First-principles data

compound	symmetry	case	theory	remark	result
Ca4PuTe5	I4/mmm	-	r²SCAN+rVV10	-	volume magnetization μ0M 0.22 T; electron spin polarisation at εF 68 %
BiRbClF3	No. 12	-	DFT-r2SCAN	-	E_above_hull 37 meV/atom; E_coh per atom 3.62 eV atom⁻¹; density 4.55 g/cm^3; energy of formation including the spin-orbit interaction -2.371 eV atom⁻¹
ordered Ge0.1875Si0.8125	No. 1	hole carriers	r²SCAN + SOC	The undoped crystal's own electrons and holes change the coefficient by 10 μV/K or more up to 10¹⁹ per cm³ at 900 K, and the second set's often at heavier doping and lower temperature too. Those values hang on the gap, and on giving electrons and holes the same relaxation time. r2SCAN usually makes a gap too narrow. HSE06 gives these bands a gap of 1.07 eV	maximum power factor per unit relaxation time (PF/τ) at 300 K 14 ×10¹⁰ W/(m K² s); maximum power factor per unit relaxation time (PF/τ) at 600 K 37 ×10¹⁰ W/(m K² s); maximum power factor per unit relaxation time (PF/τ) at 900 K 59 ×10¹⁰ W/(m K² s)
ScZrAsP	P4/mmm	-	DFT-r2SCAN	-	unscreened Drude plasma frequency ħω_p 5.19 eV; lowest plasmon energy 18.14 eV; percentage of solar radiation absorbed by an opaque slab 53 %; light transmittance τv of a 10 nm layer 40 %; width of the energy range where the principal components of Re ε differ in sign 0.00 eV; interband ε2 averaged over 800–2500 nm 7.3
Y2Co2NiB6	Cmmm	-	DFT-r2SCAN	-	average QTAIM charge of Y 1.81 e; average QTAIM charge of Co -0.07 e; average QTAIM charge of Ni -0.20 e; average QTAIM charge of B -0.55 e
diamond cubic Si	Fd-3m	Ge on Si's site next to Sb on Si's site	DFT-r2SCAN	-	energy of the lowest-lying structure found with net charge +1 and pair distance 3.85 Å, referenced to the closest pair 0.02 eV; energy of the lowest-lying structure found with net charge +1 and pair distance 4.52 Å, referenced to the closest pair 0.01 eV; energy of the lowest-lying structure found with net charge +1 and pair distance 5.45 Å, referenced to the closest pair 0.01 eV
TaHfC2	No. 166	-	DFT-r2SCAN	-	interband part of Im ε(ω) at a photon energy of 0.5 eV 47; interband part of Im ε(ω) at a photon energy of 0.75 eV 14; interband part of Im ε(ω) at a photon energy of 1 eV 8.7; interband part of Im ε(ω) at a photon energy of 1.25 eV 6.7; interband part of Im ε(ω) at a photon energy of 1.5 eV 5.3; interband part of Im ε(ω) at a photon energy of 2 eV 4.5
Mo2MnCaO8	No. 119	-	r²SCAN+U	-	formation energy per atom -2.28 eV atom⁻¹
amorphous B57Mg31Si12 oxide	-	-	r²SCAN with HSE06's shift	a learned potential made the glass	calculated Tauc gap 6.713 eV; refractive index n at λ = 633 nm 1.551
Ca4TiN4	P-1	-	DFT-r2SCAN	-	highest lattice vibrational frequency 729 cm-1; highest longitudinal-optic mode frequency at the Brillouin zone centre 729 cm-1; phonon band center 323 cm-1; Debye temperature from the first moment of the phonon density of states 619 K; widest phononic band gap 42 cm-1; energy of zero-point lattice vibrations 60.0 meV/atom
Zn9Pt4Ti11	No. 65	-	DFT-r2SCAN	-	avg. Bader vol. (Ti) 11.5 Å3; avg. Bader vol. (Pt) 22.5 Å3; avg. Bader vol. (Zn) 17.9 Å3
Ru2Si3	Pbcn	B on Si's site, site 8d at 0.18 0.06 0.59, in the growth that favours it most	r²SCAN with HSE06 band edges	-	formation energy for EF in the middle of the band gap 1.01 eV
ordered In0.5Al0.5Sb	No. 122	-	r²SCAN and r²SCAN+rVV10	-	refractive index n⊥ for polarisation normal to c 3.476; refractive index for light polarized along the c axis 3.443
AgBaSF	No. 129	-	DFT-r2SCAN	-	total (electronic + ionic) dielectric constant 15.9
Co2MgLa2	No. 127	-	DFT-r2SCAN	-	mean atomic volume 24.0 Å³/atom
AgRh2Zr	No. 123	-	DFT-r2SCAN	-	Zr 4d PDOS at EF (states/eV/Zr atom) 0.38; Rh 4d PDOS at EF (states/eV/Rh atom) 1.07; Ag 4d PDOS at EF (states/eV/Ag atom) 0.22
ordered Mg0.125Zn0.875O	No. 8	zinc 2p3/2 core state	DFT-HSE06	-	core-level-to-VBM binding energy difference 1016.44 eV
Y7B3	No. 47	-	DFT-r2SCAN	-	formation energy per atom -0.23 eV atom⁻¹
Al3Zn3Mg	No. 176	-	DFT-r2SCAN	-	plasma energy 7.60 eV; vF,rms 10.3 ×10⁵ m/s; ρλ 9.38 ×10⁻¹⁶ Ω m²; smallest principal plasma frequency 7.35 eV; ħω_p (max) 8.09 eV; product of bulk resistivity and mean free path (ρ0λ) along the optimal axis 8.29 ×10⁻¹⁶ Ω m²
CdBa3O4	No. 65	-	DFT-PBEsol	-	incompressibility 65 GPa
kesterite SnZnCu2Se4	-	Sn-site Ge (Ge_Sn), 1 in every 4 substituted	SevenNet-l3i5+D3(BJ) (machine-learned potential)	-	energy of substitution 0.29 eV
LiBSe2	No. 122	-	DFT-r2SCAN	-	formation energy per atom -0.68 eV atom⁻¹
Pt(111) on Ti-ended Ti2SC(0001) (211 MAX structure)	-	-	r²SCAN+rVV10	this method failed its lab check	work of separation 5.90 J/m²; interfacial work of adhesion (bounded above by 2γ of the metal) 4.20 J/m²; wetting angle 0 deg
ZnMgBa6S8	No. 155	-	MACE-MPA-0 (machine-learned potential)	-	incompressibility 38 GPa
V2CaO6	No. 62	-	DFT-r2SCAN	-	mean atomic volume 11.6 Å³/atom
hexagonal La2O3	P-3m1	N on O's site next to interstitial H	PBE0	N_O–H_i(+5) may not be converged; the host may rearrange around N_O–H_i(+2)	(5+/2+) level relative to the valence band maximum 1.90 eV
Ni5ZrSi2	No. 71	-	DFT-r2SCAN	-	volume-specific absorption cross-section σ_abs/V of a small sphere in H₂O (400–700 nm) 18 μm²/μm³; volume-specific absorption cross-section σ_abs/V of a small sphere in H₂O (700–1350 nm) 4.7 μm²/μm³
W7Ti	No. 123	-	DFT-r2SCAN	-	temperature coefficient of resistivity at 300 K 0.38 % per K; ρ(77 K) 0.66 micro-ohm cm; 8 nm wire resistivity at 300 K along the best of three axes 20 micro-ohm cm; current-weighted average electron MFP ⟨ℓ⟩ at 300 K 24 nm; Drude scattering time τ at 300 K 25 fs; electron thermal conductivity ke at 300 K (WF law) 140 W m⁻¹ K⁻¹
Al7Ir5Y6	No. 193	-	DFT-r2SCAN	-	interband part of Im ε(ω) at a photon energy of 3 eV 11; interband part of Im ε(ω) at a photon energy of 5 eV 8.1
SnSr2	No. 62	-	DFT-r2SCAN	-	electron band mass 0.25 m_0
Hf4Ge4Se3S	No. 107	-	DFT (LDA)	-	alloy formation enthalpy from the P4/nmm parent compounds HfGeSe and HfGeS 9.535 meV/atom
Rb2CeAu2Se4	C2/m	-	r²SCAN+rVV10	-	mean atomic volume 27.5 Å³/atom